Simulation summary

Formula; Method; Lowest optical-branch frequency at the BZ center (negative for an imaginary mode) [cm⁻¹]
3R-niobium diselenide; BEEF-vdW; 123.8